DFT results

Task: estimate the r2SCAN+D3(BJ) result for C8H10S4 (P21).
Answer: volume of the conventional unit cell (44 atoms) 498.5 Å³

Task: estimate the r2SCAN+rVV10 result for LaScSi3 (Cmcm).
Answer: unit cell volume 401.8 Å³ and number of atoms in the cell 20

Task: estimate the r²SCAN result for Th2Pa2O9 (P-3m1).
Answer: unit cell volume 183.2 Å³ and number of formula units Z 1

Task: estimate the GGA-PBEsol result for BeZnGe2N4 (I-4).
Answer: cell volume V 163.5 Å³ and number of atoms in the cell 16

Q: What does r2SCAN+rVV10 give for Zr3S4Se2 (Cm)?
A: The unit cell volume (Z = 2) is 428.9 Å³.

Q: What does PET-OMAD-S (machine-learned potential) give for SrCaIr2 (Pmc2_1)?
A: The conventional cell volume is 204.8 Å³ and the number of formula units Z is 2.

Task: estimate the r²SCAN result for Na3Pd3RhO8 (C2/m).
Answer: unit-cell volume 361.8 Å³ and number of formula units Z 2

Task: estimate the r2SCAN+rVV10 result for K2TeSe3 (P2_1/c).
Answer: unit-cell volume 827.3 Å³ and number of formula units Z 4

Task: estimate the rev-vdW-DF2 result for Sb2S3 (R-3m).
Answer: unit cell volume (hexagonal axes, Z = 3) 364.1 Å³ and volume per atom 24.27 Å³

Task: estimate the r2SCAN+rVV10 result for ScVWO7 (P2_1/c).
Answer: conventional cell volume (80 atoms) 1004 Å³

Q: What does SCAN+rVV10 give for GaAl2N3 (P63mc)?
A: The unit cell volume (Z = 2) is 127.9 Å³ and the volume per atom is 10.66 Å³.

Task: estimate the N12 result for LuIrAl (P-62m).
Answer: volume of the unit cell (Z = 3) 162.3 Å³ and volume per atom 18.03 Å³

Task: estimate the HSE result for Ti6O (P-31m).
Answer: volume of the unit cell 105.3 Å³, number of atoms in the cell 7 and volume per atom 15.04 Å³

Task: estimate the HSE result for Mg2Hg2Zn3S7 (Cm).
Answer: cell volume V (28 atoms) 623.9 Å³

Task: estimate the MACE-MPA-0 (machine-learned potential) result for CdSnN2 (R3m).
Answer: unit-cell volume (hexagonal axes, 12 atoms) 195.2 Å³

Q: What does r²SCAN give for sulvanite Cu3VS4 (P-43m)?
A: The volume of the unit cell is 155.5 Å³ and the number of atoms in the cell is 8.